DFT results

Ti2As3S (space group P4mm, #99) by rev-vdW-DF2 → unit cell volume (Z = 1) 102.2 Å³